{"compound": "Au2In2Sb", "space_group": "P3m1", "method": "r²SCAN", "cell volume V (Z = 1) [Å³]": 122.6}
{"compound": "Na2SO4·H2O", "space_group": "P21", "method": "r²SCAN", "conventional cell volume (20 atoms) [Å³]": 264.0}